Calculated properties

* tetragonal FeTa2B2 (P4/mbm): DFT-PBE conventional cell volume (Z = 2) 113.3 Å³
* InCu3O2 (R-3m): DFT-PBEsol conventional cell volume (hexagonal axes, 18 atoms) 277.8 Å³, volume per atom 15.43 Å³
* hexagonal Sc3B5C (P-62m): r2SCAN+rVV10 conventional cell volume (9 atoms) 86.49 Å³
* Rh2ZnO4 spinel: MACE-MPA-0 (machine-learned potential) conventional cell volume (56 atoms) 647.0 Å³
* orthorhombic PbLi2GeSe2S2 (Fmm2): hybrid DFT (HSE06) conventional cell volume (32 atoms) 713.9 Å³
* tetragonal K3CsH4 (I4/mmm): DFT (LDA) conventional cell volume 365.8 Å³, number of formula units Z 2
* tetragonal ScYO2S (P4mm): DFT-PBEsol conventional cell volume 83.04 Å³, number of formula units Z 1
* CdSb2 (I4122): optB88-vdW conventional cell volume 390.3 Å³, number of atoms in the cell 12
* Cd2SeTe (P3m1): PET-OMat-S (machine-learned potential) conventional cell volume 132.3 Å³, number of formula units Z 1
* rhombohedral Zn2GeO4 (R-3): LAK conventional cell volume (hexagonal axes) 1726 Å³, number of formula units Z 18
* monoclinic SnK2Cs2GeF12 (C2): hybrid DFT (HSE06) conventional cell volume (36 atoms) 809.1 Å³
* orthorhombic AuYS2 (Pnma): DFT (r2SCAN) conventional cell volume 384.3 Å³, number of formula units Z 4